Computed values

amorphous As0.41S0.37Ge0.22 by r²SCAN+rVV10 (remark: a learned potential made the glass; this method failed its lab check; its conductivities tend to be low) -> Allen–Feldman (AF) thermal conductivity at T = 300 K 0.185 W m-1 K-1, thermal diffusivity α at 300 K 0.125 mm²/s